| crystal | space group | system | theory | remark | result | measured |
|---|---|---|---|---|---|---|
| glassy (Al2O3)0.786(HfO2)0.214 | - | - | r²SCAN+rVV10 | a learned potential made the glass | S_vib(300 K) 1.67 k_B per atom; zero-point energy 88.2 meV per atom | - |
| PtIn2 crystal | - | - | r2SCAN meta-GGA | - | volume change on formation from the elements -3.24 %; enthalpy of formation -176.1 kJ/mol; energy above competing phases -14.4 kJ/mol; Young modulus 85.1 GPa; K 108 GPa; modulus of elasticity in shear 31 GPa | - |
| FeSi | R-3m | - | PET-OMAD-S (machine-learned potential) | - | average linear CTE at room temperature 10.02 10⁻⁶/K; mode-averaged Grüneisen parameter at room temperature 2.097; constant-pressure heat capacity at room temperature 43.06 J/(mol K); entropy at 298.15 K 39.90 J/(mol K) | FeSi (P213): linear thermal expansion coefficient = 12.7 10⁻⁶/K (293 to 1343 K), heat capacity = 11.4 cal/(mol K) (298 K), standard entropy = 46.02 J/(mol K) |
| melt-quenched amorphous Co51Fe29B20 | - | - | r2SCAN meta-GGA | a learned potential made the glass | S_vib(300 K) 3.01 k_B per atom; zero-point energy 48.7 meV per atom | - |
| Ni2Be5Ge (nickel beryllium germanide) | R-3m | - | a learned potential, harmonic, at constant volume, without any electrons' part, on a structure that the potential relaxed and DFT didn't | - | harmonic vibrational heat capacity at T = 298 K using a machine-learning force field (MLFF) 159.2 J/(mol K) | - |
| KGd2CuS4 (potassium gadolinium copper sulfide) | Cmcm | - | r2SCAN meta-GGA | - | heat capacity at 50 K and constant volume 60.0 J/(mol K); heat capacity at 100 K and constant volume 124.0 J/(mol K); heat capacity at 200 K and constant volume 172.8 J/(mol K); heat capacity at 298 K and constant volume 186.4 J/(mol K); heat capacity at 600 K and constant volume 196.0 J/(mol K); heat capacity at 1000 K and constant volume 198.4 J/(mol K) | - |
| Co3Ge (cobalt germanide) | Pm-3m | - | PBEsol+DMFT | - | Sommerfeld coefficient γ 47.84 mJ/(mol K²) | - |
| Ti-Ta-Rh compound TiTaRh2 | P4/mmm | - | r2SCAN meta-GGA | - | energy above the convex hull 78 meV per atom; cohesive energy 6.49 eV/atom; N(EF) 0.81 per eV per atom; unrenormalized Sommerfeld coefficient γ0 7.64 mJ/(mol K²); calculated density 11.85 g/cm^3; formation enthalpy with spin-orbit coupling -0.610 eV/atom | - |
| MgGaRhO4 (magnesium gallium rhodium oxide) | Imma | - | r2SCAN meta-GGA | - | entropy of lattice vibrations at 50 K 3.5 J/(mol K); entropy of lattice vibrations at 100 K 18.2 J/(mol K); entropy of lattice vibrations at 200 K 62.3 J/(mol K); entropy of lattice vibrations at 298 K 105.7 J/(mol K); entropy of lattice vibrations at 600 K 207.9 J/(mol K); entropy of lattice vibrations at 1000 K 291.9 J/(mol K) | - |
| La-Mg-Cu compound La5MgCu4 | P4/mmm | - | r2SCAN meta-GGA | - | energy above the convex hull 48 meV per atom; cohesive energy 3.80 eV/atom; N(EF) 0.84 per eV per atom; unrenormalized Sommerfeld coefficient γ0 19.9 mJ/(mol K²); calculated density 6.29 g/cm^3 | - |
| ErCoGe (erbium cobalt germanide) | P-62m | - | PBEsol+DMFT at 600 K with a fixed double counting | 4f levels left out | magnetic-ion contribution to the states at the poorer edge of the DMFT gap (0 if there is no gap or a wide band sets it) 0.00 %; electronic heat capacity coefficient by DMFT 9 mJ/(mol K²) | - |
| Ba3SbBO3 | P63/mmc | - | r²SCAN+rVV10 | - | entropy of lattice vibrations at 50 K 36.8 J/(mol K); entropy of lattice vibrations at 100 K 99.2 J/(mol K); entropy of lattice vibrations at 200 K 188.8 J/(mol K); entropy of lattice vibrations at 298 K 249.6 J/(mol K); entropy of lattice vibrations at 600 K 370.4 J/(mol K); entropy of lattice vibrations at 1000 K 466.4 J/(mol K) | - |
| Sc-Pd-In compound Sc5Pd2In4 | Pbam | - | r2SCAN meta-GGA | - | energy above the convex hull 0.0 meV per atom; cohesive energy 4.19 eV/atom; N(EF) 0.47 per eV per atom; unrenormalized Sommerfeld coefficient γ0 12.2 mJ/(mol K²); calculated density 6.52 g/cm^3 | - |
| glassy (SiO2)0.788(Y2O3)0.145(Al2O3)0.067 | - | - | r²SCAN+rVV10 | a learned potential made the glass | S_vib(300 K) 1.90 k_B per atom; zero-point energy 93.6 meV per atom | - |
| Ti-Pd compound TiPd | P4/mmm | (110) surface plane, thickness t = 3.9 Å | PBEsol+DMFT | - | Sommerfeld coefficient γ 17.044 mJ/(mol K²) | - |
| Ca3La2Pd4 | P21/c | - | r2SCAN meta-GGA | - | energy above the convex hull 9 meV per atom; cohesive energy 4.10 eV/atom; N(EF) 0.44 per eV per atom; unrenormalized Sommerfeld coefficient γ0 9.36 mJ/(mol K²); calculated density 6.03 g/cm^3 | - |
| La2Pd4Sn3Si | P-4m2 | - | r2SCAN meta-GGA | - | energy above the convex hull 50 meV per atom; cohesive energy 4.71 eV/atom; N(EF) 0.54 per eV per atom; unrenormalized Sommerfeld coefficient γ0 12.8 mJ/(mol K²); calculated density 8.31 g/cm^3; formation enthalpy with spin-orbit coupling -0.833 eV/atom | - |
| V6CS2 | C2/m | - | r2SCAN meta-GGA | - | energy above the convex hull 94 meV per atom; cohesive energy 5.30 eV/atom; N(EF) 0.64 per eV per atom; unrenormalized Sommerfeld coefficient γ0 13.50 mJ/(mol K²); calculated density 5.96 g/cm^3 | - |
| Ba5SnTe6 (barium tin telluride) | C2/m | - | r²SCAN+rVV10 | - | heat capacity at 50 K and constant volume 197 J/(mol K); heat capacity at 100 K and constant volume 266 J/(mol K); heat capacity at 200 K and constant volume 290 J/(mol K); heat capacity at 298 K and constant volume 295 J/(mol K); heat capacity at 600 K and constant volume 299 J/(mol K); heat capacity at 1000 K and constant volume 299 J/(mol K) | - |
| glassy (Nb2O5)0.575(GeO2)0.425 | - | - | r²SCAN+rVV10 | a learned potential made the glass | S_vib(300 K) 2.36 k_B per atom; zero-point energy 73.6 meV per atom | - |
| Ba-Ag-In-Al compound Ba2Ag3In4Al | P-4m2 | - | r2SCAN meta-GGA | - | energy above the convex hull 52 meV per atom; cohesive energy 2.96 eV/atom; N(EF) 0.47 per eV per atom; unrenormalized Sommerfeld coefficient γ0 11.1 mJ/(mol K²); calculated density 6.72 g/cm^3 | - |
| Y4CoSn | C2/c | - | r2SCAN meta-GGA | - | energy above the convex hull 82 meV per atom; cohesive energy 4.43 eV/atom; N(EF) 0.62 per eV per atom; unrenormalized Sommerfeld coefficient γ0 8.82 mJ/(mol K²); calculated density 5.41 g/cm^3; formation enthalpy with spin-orbit coupling -0.350 eV/atom | - |
| strontium vanadate chlorapatite (Sr5V3O12Cl) | - | - | r2SCAN meta-GGA | - | heat capacity at 50 K and constant volume 103 J/(mol K); heat capacity at 100 K and constant volume 225 J/(mol K); heat capacity at 200 K and constant volume 349 J/(mol K); heat capacity at 298 K and constant volume 410 J/(mol K); heat capacity at 600 K and constant volume 483 J/(mol K); heat capacity at 1000 K and constant volume 508 J/(mol K) | - |
| NiCuH6 (nickel copper hydride) | R-3 | - | PBEsol+DMFT | - | Sommerfeld coefficient γ 2.416 mJ/(mol K²) | - |